First-principles data

Within r2SCAN meta-GGA, tetragonal AlAu3Ba2Ge4 (P-4m2) is found to have a 4s orbital population per Ge atom (occupied states) of 1.6, a germanium 4s band centre (filled states only, Fermi level at zero) of -8.37 eV, a 4p orbital population per Ge atom (occupied states) of 3.2 and a germanium 4p band centre (filled states only, Fermi level at zero) of -3.04 eV. Within r2SCAN meta-GGA, cubic OsLaBa2O6 (Fm-3m) is found to have a separation of the two highest valence bands in the VBM spin channel of 0.33 eV.